DFT results

We ran r²SCAN+rVV10 on LaCmPo6 (Amm2) and found that its energy above hull (E_hull) is 2 meV atom⁻¹, its E_coh is 3.82 eV/atom, its N(EF) is 0.24 per eV per atom, its unrenormalised electronic heat capacity coefficient is 0.69 ×10⁻⁴ k_B/K per atom, its D_calc is 9.82 g cm⁻³ and its total magnetic moment is 0.00 μB per formula unit.